Calculated properties

compound; space group; system; functional; remark; result; measured
Cr2RuIr9; P4/mmm, no. 123; -; r²SCAN; -; "hull distance 5 meV/atom; crystal binding energy relative to isolated atoms 6.62 eV/atom; density of states at the Fermi energy 0.76 per eV per atom; band value of the electronic specific heat coefficient 21.5 mJ/(mol K²); crystal density 19.26 g/cc; ΔHf (incl. SOC) -0.177 eV/atom"; -
CaC2O4·3H2O; P-1, no. 2; -; r2SCAN+rVV10; -; "Cv (T = 50 K) 37 J/(mol K); Cv (T = 100 K) 93 J/(mol K); Cv (T = 200 K) 162 J/(mol K); Cv (T = 298 K) 208 J/(mol K); Cv (T = 600 K) 282 J/(mol K); Cv (T = 1000 K) 326 J/(mol K)"; -
Ti5Te4; I4/m, no. 87; -; PBEsol+DMFT at 600 K with a fixed double counting; -; "percentage of magnetic-ion-derived states at the poorer edge of the DMFT gap Eg, reported as 0 if Eg is zero or set by a wide band 0.00 %; electronic heat capacity coefficient by DMFT 23.58 mJ/(mol K²)"; -
Mn2CuSnGe; Pmma, no. 51; -; r²SCAN; -; "hull distance 75 meV/atom; crystal binding energy relative to isolated atoms 3.55 eV/atom; density of states at the Fermi energy 0.40 per eV per atom; band value of the electronic specific heat coefficient 4.70 mJ/(mol K²); crystal density 7.54 g/cc; ΔHf (incl. SOC) -0.046 eV/atom"; -
Ca5V3O13; P6_3/m, no. 176; -; r²SCAN; -; "vibrational entropy S_vib at T = 50 K 34 J/(mol K); vibrational entropy S_vib at T = 100 K 118 J/(mol K); vibrational entropy S_vib at T = 200 K 298 J/(mol K); vibrational entropy S_vib at T = 298 K 443 J/(mol K); vibrational entropy S_vib at T = 600 K 754 J/(mol K); vibrational entropy S_vib at T = 1000 K 1008 J/(mol K)"; -
VSn; P6/mmm, no. 191; biaxial ε∥ = +1%, (10-10) plane; PBEsol+DMFT; -; electronic specific heat coefficient 7.700 mJ/(mol K²); -
CaLu2O4; Fd-3m; -; r²SCAN; -; "vibrational entropy S_vib at T = 50 K 11.9 J/(mol K); vibrational entropy S_vib at T = 100 K 40.6 J/(mol K); vibrational entropy S_vib at T = 200 K 102.2 J/(mol K); vibrational entropy S_vib at T = 298 K 154.7 J/(mol K); vibrational entropy S_vib at T = 600 K 263.9 J/(mol K); vibrational entropy S_vib at T = 1000 K 350.0 J/(mol K)"; -
CsPb2HgBr8; P-1, no. 2; -; r2SCAN+rVV10; -; "hull distance 50 meV/atom; crystal binding energy relative to isolated atoms 2.61 eV/atom; density of states at the Fermi energy 0.04 per eV per atom; band value of the electronic specific heat coefficient 1.2 mJ/(mol K²); crystal density 5.79 g/cc; ΔHf (incl. SOC) -0.935 eV/atom"; -
GaTi4N3; P6_3/mmc, no. 194; -; a learned potential, quasi-harmonic to first order, at constant pressure, without any electrons' part, on a structure that the potential relaxed and DFT didn't; -; heat capacity at constant pressure at 300 K by a learned potential 152.8 J/(mol K); -
Ca2MgSbO6; P2_1/c, no. 14; -; r²SCAN; -; "Cv (T = 50 K) 27 J/(mol K); Cv (T = 100 K) 87 J/(mol K); Cv (T = 200 K) 165 J/(mol K); Cv (T = 298 K) 201 J/(mol K); Cv (T = 600 K) 235 J/(mol K); Cv (T = 1000 K) 244 J/(mol K)"; -
PtTeI2; P21/m; -; r2SCAN+rVV10; -; "hull distance 21 meV/atom; crystal binding energy relative to isolated atoms 3.14 eV/atom; density of states at the Fermi energy 0.02 per eV per atom; band value of the electronic specific heat coefficient 0.24 mJ/(mol K²); crystal density 7.85 g/cc; ΔHf (incl. SOC) -0.226 eV/atom"; -
CaScZn2; P4/mmm, no. 123; -; r²SCAN; -; "hull distance 12 meV/atom; crystal binding energy relative to isolated atoms 2.58 eV/atom; density of states at the Fermi energy 0.59 per eV per atom; band value of the electronic specific heat coefficient 5.52 mJ/(mol K²); crystal density 4.24 g/cc"; -
a-Hf0.51Sr0.3Zr0.19O1.7; -; -; r2SCAN+rVV10; a learned potential made the glass; "vibrational entropy at 300 K 2.67 k_B per atom; energy of zero-point motion 62.2 meV/atom"; -
ScZrNi2Al4; Amm2, no. 38; -; r²SCAN; -; "hull distance 0.0 meV/atom; crystal binding energy relative to isolated atoms 4.86 eV/atom; density of states at the Fermi energy 0.24 per eV per atom; band value of the electronic specific heat coefficient 4.64 mJ/(mol K²); crystal density 4.79 g/cc"; -
Sr2Rh2Al; C2/c, no. 15; -; r²SCAN; -; "hull distance 51 meV/atom; crystal binding energy relative to isolated atoms 4.15 eV/atom; density of states at the Fermi energy 0.39 per eV per atom; band value of the electronic specific heat coefficient 4.65 mJ/(mol K²); crystal density 5.85 g/cc"; -
a-Si0.43Y0.26Al0.24B0.07O1.72; -; -; r2SCAN+rVV10; a learned potential made the glass; "vibrational entropy at 300 K 1.88 k_B per atom; energy of zero-point motion 92.4 meV/atom"; -
GaVO2; R-3m, no. 166; -; r²SCAN; -; "hull distance 146 meV/atom; crystal binding energy relative to isolated atoms 5.27 eV/atom; density of states at the Fermi energy 0.25 per eV per atom; band value of the electronic specific heat coefficient 2.36 mJ/(mol K²); crystal density 5.64 g/cc"; -
La2Ta3O8S2; Pnnm, no. 58; -; r²SCAN; -; "Cv (T = 50 K) 57 J/(mol K); Cv (T = 100 K) 144 J/(mol K); Cv (T = 200 K) 250 J/(mol K); Cv (T = 298 K) 300 J/(mol K); Cv (T = 600 K) 351 J/(mol K); Cv (T = 1000 K) 364 J/(mol K)"; -
KEuPd4; F-43m; -; r²SCAN; -; "hull distance 0.0 meV/atom; crystal binding energy relative to isolated atoms 3.67 eV/atom; density of states at the Fermi energy 1.19 per eV per atom; band value of the electronic specific heat coefficient 16.80 mJ/(mol K²); crystal density 8.70 g/cc"; -
Ti2MnPd2CoAl2; P-4m2, no. 115; -; PBEsol+DMFT; -; electronic specific heat coefficient 15.632 mJ/(mol K²); -
A15 Mo3Os; -; -; first-order quasi-harmonic phonons in HSE06 (with r2SCAN's k-mesh correction); -; "HSE06 direction-averaged linear CTE at 300 K 6.8 10⁻⁶/K; mean αL (HSE06, 300–1000 K) 7.2 10⁻⁶/K; Grüneisen γ (300 K, HSE06) 2.47; (∂P/∂T)_V at 300 K (HSE06) 6.55 MPa/K; HSE06 bulk modulus (Reuss average) at 300 K 314.4 GPa; heat capacity at constant pressure at 300 K by HSE06 98.0 J/(mol K)"; -
delta′-NbN; P63/mmc; +1% biaxial strain in the (11-20) plane; PBEsol+DMFT; -; electronic specific heat coefficient 1.048 mJ/(mol K²); unstrained NbN (phase not stated): Sommerfeld coefficient = 2.6 mJ/(mol K²) (low-temperature specific heat)
TiNb; Fd-3m, no. 227; -; r²SCAN; -; "αV/3 (300 K) 10.76 10⁻⁶/K; mean Gruneisen parameter ⟨γ⟩ (300 K) 1.919; constant-pressure heat capacity at 300 K 51.46 J/(mol K); entropy at 298.15 K 80.04 J/(mol K)"; -
Cu9Ga4; P-43m; -; r²SCAN; -; "hull distance 0.0 meV/atom; crystal binding energy relative to isolated atoms 3.69 eV/atom; density of states at the Fermi energy 0.21 per eV per atom; band value of the electronic specific heat coefficient 6.4 mJ/(mol K²); crystal density 8.73 g/cc"; -